DFT results

Crystal	Space group	Method	Result
C13H16N4O2	P-1, #2	r2SCAN+rVV10	splitting of the top two valence bands 0.01 eV
EuTc(PO4)2	C2/m, #12	hybrid DFT (HSE06)	calculated single-spin-channel band gap 4.27 eV